Computed values

r2SCAN run on indium gallium aluminum arsenide In₃GaAl₂As₆ (space group P3m1) finished: lowest zone-center optical phonon frequency (negative if imaginary) = 31.95 cm^-1
r2SCAN run on barium zirconium fluoride BaZr₂F₁₀ (space group C2/c) finished: Raman shift Δν̃ of the most intense peak = 607 cm^-1, % of total integrated Raman intensity in the dominant peak = 34, scattering efficiency of the strongest Raman line = 33 ×10⁻⁹ per cm per sr, total Raman scattering efficiency S = 97 ×10⁻⁹ per cm per sr, directionally averaged high-frequency permittivity = 2.32
r2SCAN+U run on LaCoB₅O₁₀ (space group P2₁/c) finished: rate of change of the band gap with pressure = -3.7 meV/GPa, calculated volume deformation potential of the band gap a_V = 0.58 eV, calculated logarithmic volume derivative of the minimum direct bandgap = 0.50 eV, d ln M/d ln V = -0.01, bulk modulus = 157 GPa
r2SCAN+rVV10 run on RbLiSb₂Cl₈ (space group P1̄) finished: ΔE_hull = 69 meV/atom, cohesive energy of the solid = 2.97 eV per atom, crystal density = 2.96 g/cm³, formation energy E_f calculated with spin–orbit coupling (SOC) = -1.419 eV per atom
r2SCAN+rVV10 run on GeS (space group R3m) finished: conduction-band effective mass = 0.30 m_0
r2SCAN+rVV10 and r2SCAN run on AgIn4GaSe8 (space group P-42m) finished: maximum longitudinal piezoelectric stress coefficient = 0.29 C m⁻², maximum d_33 over all directions = 6.9 pC/N, maximum shear piezoelectric coefficient d = 12.2 pC/N, magnitude of the hydrostatic piezoelectric coefficient d_h = 0.0 pC/N, maximum longitudinal g coefficient = 68.7 mV m/N, max. thickness-mode k² = 1.4 %
r2SCAN run on barium protactinium molybdenum oxide BaPaMoO₆ (space group P3̄1c) finished: magnetization M = 0.11 μB per atom
r2SCAN run on C15 GdNi₂ (remark: metallic, and in good metals electrons carry most of the heat) finished: K/μ = 2.57, longitudinal elastic wave velocity (v_l) = 4.36 km/s, shear wave velocity = 2.21 km/s, average speed of sound = 2.47 km/s, Debye temperature θ_D = 297 K, minimum lattice thermal conductivity = 0.79 W/m·K; vs expt.: Debye temperature = 245 K (MgCu2 type, calorimetric, Debye fit above the Curie point, corrected for 5 at.% oxide, heat capacity fit)
r2SCAN+rVV10 shifted to the HSE06 gap run on InGa2PaBr8 (space group P2/m) finished: static index of refraction (electronic only) = 2.15, electronic part of the relative permittivity (ε_el) = 4.64, n(589 nm) = 2.76, birefringence in the long-wavelength limit = 0.128, refractive-index anisotropy at 589 nm = 0.661, direct absorption edge (α = 1 μm⁻¹) = 1.91 eV
r2SCAN run on FeGa (space group R-3m), Cu substituting for Fe (site 1 of 3), 1 in 13 finished: a = 12.45 Å, unit-cell parameter c = 7.741 Å, average distance from the impurity site to the 12 nearest atoms = 2.542 Å, relative change in mean atomic volume = 0.326 %
r2SCAN shifted to the HSE06 gap run on Na₂Ba₆Cr₂Ru₂O₁₇ (space group P6₃/mmc) finished: calculated offset of the absorption onset above the band gap = 0.06 eV, direct absorption edge (α = 10 μm⁻¹) = 2.72 eV, direct absorption coefficient at 589 nm = 0.00 per μm, theoretical maximum power conversion efficiency of a 0.5 μm thick solar cell from direct absorption = 11.4 %
r2SCAN run on manganese aluminum silicide MnAlSi (space group I4mm) finished: upper limit of the phonon spectrum = 528 cm^-1, centroid of the phonon DOS = 320 cm^-1, Debye characteristic temperature from the first moment of the phonon spectrum = 615 K, largest frequency gap in the phonon band structure = 0 cm^-1, zero-point energy correction = 59.6 meV/atom, specific isochoric heat capacity c_v at T = 298 K = 0.554 kJ/(kg K)
r2SCAN run on barium iridium oxide Ba₂IrO₅ (space group Pnma) finished: magnetization M = 0.00 μB per atom
r2SCAN run on potassium magnesium plutonium oxide K₂MgPuO₆ (space group Fm3̄m) finished: electric field gradient V_zz at K = 0.00 ×10²¹ V/m², electric field gradient V_zz at Mg = 0.00 ×10²¹ V/m², electric field gradient V_zz at Pu = 0.00 ×10²¹ V/m², electric field gradient V_zz at O = 5.56 ×10²¹ V/m², EFG asymmetry parameter η at the O site = 0.00, absolute value of the nuclear quadrupole coupling constant of oxygen = 3.44 MHz
r2SCAN+rVV10 run on F-43m SiGe(110) on F-43m ZnS(110) finished: reversible work per unit area to separate the interface into two free surfaces = 1.90 J m⁻², shortest interatomic distance across the interface = 2.25 Å
r2SCAN run on Sr-Ag-Au compound Sr₃Ag₃Au₂ (space group Cmcm) (remark: metallic, and in good metals electrons carry most of the heat) finished: K/μ = 2.19, longitudinal elastic wave velocity (v_l) = 2.84 km/s, shear wave velocity = 1.51 km/s, average speed of sound = 1.69 km/s, Debye temperature θ_D = 168 K, minimum lattice thermal conductivity = 0.36 W/m·K
r2SCAN run on Hf-Zr-Ga compound HfZrGa (space group Fmmm) finished: average Bader volume of Hf = 19.6 Å^3, average Bader volume of Zr = 18.4 Å^3, average Bader volume of Ga = 21.7 Å^3
r2SCAN run on Sr2Mg3Cu2 (space group C2/m) finished: elastic stiffness constant C44 = 34.7 GPa, elastic stiffness constant C55 = 16.6 GPa, elastic stiffness constant C66 = 22.7 GPa, elastic stiffness constant C15 = 0.2 GPa, elastic stiffness constant C25 = 0.8 GPa, elastic stiffness constant C35 = 1.6 GPa
PET-OMat-S (machine-learned potential) run on Y₈C₂BiAs₃ (space group Amm2) finished: lowest zone-center optical phonon frequency (negative if imaginary) = -44.34 cm^-1
HSE06 run on CsTlGeBr₂Cl₂ (space group I4mm) finished: calculated minimum direct band gap = 2.16 eV, calculated band gap with SOC = 2.11 eV, calculated smallest direct gap including spin–orbit coupling (SOC) = 2.11 eV
r2SCAN + spin-orbit coupling run on chalcopyrite NaPN₂, electrons finished: absolute Seebeck coefficient S(T = 600 K) at doping level N = 1e+18 cm⁻³ = -576 μV/K, absolute Seebeck coefficient S(T = 600 K) at doping level N = 1e+19 cm⁻³ = -378 μV/K, absolute Seebeck coefficient S(T = 600 K) at doping level N = 1e+20 cm⁻³ = -191 μV/K, absolute Seebeck coefficient S(T = 600 K) at doping level N = 1e+21 cm⁻³ = -63 μV/K
r2SCAN run on LaMn2SiC (space group Cmcm), (112) surface finished: specific surface energy = 1.23 J m⁻²
r2SCANh run on CsH2PO4 (space group P21/m) finished: formation enthalpy = -1.97 eV per atom; vs expt.: formation enthalpy = -374 kcal/mol (298 K)
PBEsol run on Cu-In compound CuIn₅ (space group I4/mcm), (100) surface plane, 10.4 Å film finished: density of electronic states g(E) within roughly 0.2 eV on either side of the Fermi level = 0.464 states/eV per atom